First-principles data

formula & method & remark & barrier from the valence band of the semiconductor to the conduction band of the insulator [eV] \\
\hline
SiO$_2$/Si (100), model with a dimer & r2SCAN with dielectric-dependent hybrid r2SCAN band edges & the glass was annealed by switching bonds; doubtful; this method missed its lab check & 4.33 \\